Formula	Space group	Case	Theory	Remark	Result
SnO2	P42/mnm	Li migration by the interstitial mechanism, rutile, charge +1	r²SCAN	-	migration barrier (along [0 0 1]) 0.13 eV; upper bound on the migration barrier (in all three dimensions) 2.11 eV
trivanadium tetrasulfide	#176	-	r²SCAN	-	largest spin moment within a sphere 1.71 μB
AmNbO6Sr2	#14	-	r²SCAN	-	mean electron mass 3.80 electron masses
AuNaP	#12	-	r²SCAN	-	mean Bader charge (Na) 0.84 e; mean Bader charge (Au) -0.39 e; mean Bader charge (P) -0.46 e
BaTe2	I4/mcm	I on Te's site	r2SCAN+rVV10 with HSE06 band edges	-	unpaired electrons (charge +1) 0.00; unpaired electrons (charge 0) 1; unpaired electrons (charge -1) 0.00
(100)-oriented GePb4Te5 surface	#79	15.0 Å slab	DFT-LDA	-	surface electron affinity 4.03 eV
Cl4Cs2I2Ti	#139	-	r2SCAN+rVV10	-	energy above hull 12 meV/atom; cohesive energy 3.55 eV/atom; density 3.93 g/cm³; formation energy with spin-orbit coupling -1.918 eV/atom
Hf0.6Lu0.4O0.72N0.72 glass	-	-	r2SCAN+rVV10	a learned potential made the glass	harmonic heat capacity (500 K) 0.276 J/(g K); harmonic heat capacity (600 K) 0.284 J/(g K)
CuCl(110)/Ho2O3(110) interface	-	-	r2SCAN+rVV10	-	work of separation 1.18 J/m²; shortest distance across 1.86 Å; interface dipole 2.68 eV
La2Ag4Zn3	Fmmm	-	r²SCAN	elastically unstable	density 8.15 g/cm³
(01-12)-oriented rhombohedral double perovskite CrO6OsSr2 surface	-	-	r2SCAN+U	may be polar	surface energy 1.44 J/m²
BeCdTe2	#122	-	r2SCAN and r2SCAN+rVV10	-	refractive indices for light polarised (across c) 2.745; refractive indices for light polarised (along c) 2.652
HfZrPb	P4/nmm	-	MACE-MPA-0 (machine-learned potential)	-	lowest optical phonon at the zone centre (negative if imaginary) 45.16 cm⁻¹
GaNiPdZr	#216	-	r²SCAN	-	plasma frequency 4.32 eV; rms Fermi velocity 3.87 ×10⁵ m/s; resistivity times mean free path 10.8 ×10⁻¹⁶ Ω m²
YAg6Al4	P-6m2	Au substituting for Ag (11-fold site), 1 in 18	HSE	-	substitution energy -0.73 eV
Cl4CsKZn	#11	-	r2SCAN+SOC	-	valence spin splitting 0.00 meV; valence spin splitting coefficient α 0.00 eV Å; conduction spin splitting 0.00 meV; conduction spin splitting coefficient α 0.00 eV Å
ordered CdTe0.5Se0.5	#122	Te-site F	HSE	-	transition level above valence band (+1/0) 1.45 eV; transition level below conduction band (+1/0) 0.01 eV
BaMn2Sn2	#139	-	r²SCAN	-	bulk modulus 49 GPa
Mn2HfTiO6	R3	-	r2SCAN+U	-	shear modulus 82.1 GPa; Young's modulus 215 GPa; Poisson ratio 0.31; density 6.31 g/cm³; hydrostatic bulk modulus 184 GPa; universal anisotropy index 0.09
CaGaSi	#109	-	r²SCAN	-	colour CIELAB (L*) 69; colour CIELAB (a*) -2; colour CIELAB (b*) -1; colour CIELAB (C*) 2
Cd2O8PaPu	#65	-	HSE	-	computed band gap 2.53 eV
GaSc3Zn2	#164	-0.8% (0001) biaxial strain	r2SCAN+rVV10	-	density of states within about 0.2 eV of the Fermi level 0.669 states/eV per atom
Pt4Pd4Zn	I4/mmm	(110) surface, 5.8 Å film	r²SCAN	-	density of states within about 0.2 eV of the Fermi level 1.248 states/eV per atom
CaHg3As6O18Br2	P-1	-	HSE	-	computed band gap 2.18 eV
GdSi2Zn2	#139	-	MACE-MPA-0 (machine-learned potential)	-	volume 17.5 Å³ per atom
CrSbS2	R-3m	-	r²SCAN	metallic, and in good metals electrons carry most of the heat	bulk over shear modulus 3.01; longitudinal sound speed 4.87 km/s; transverse sound speed 2.34 km/s; mean sound speed 2.63 km/s; Debye temperature 284 K; minimum lattice thermal conductivity 0.70 W/(m K)
MgZn4Se2Te3	R3m	+1% uniaxial strain along [1-100]	SevenNet-l3i5 (machine-learned potential)	without LO-TO splitting	top optical phonon 262 cm⁻¹
(11-2)-oriented Ir2O12Y5 surface	#12	O termination above IrO4	r²SCAN	-	tensile surface stress averaged over directions 2.0 N/m
titanium beryllide	#139	-	vdW-DF2	-	elastic constant C33 299 GPa; elastic constant C44 122 GPa; elastic constant C66 117 GPa
Na2LiP3O9·4H2O	#2	-	r²SCAN	-	elastic constant (C45) 1.4 GPa; elastic constant (C46) 0.0 GPa; elastic constant (C56) -2.3 GPa
Hg4MnTe5	#82	-	r2SCAN+rVV10	-	net moment 0.00 μB per atom
BeHfRb2Se4	#70	-	r2SCAN+SOC	-	r2SCAN gap with the coupling 2.80 eV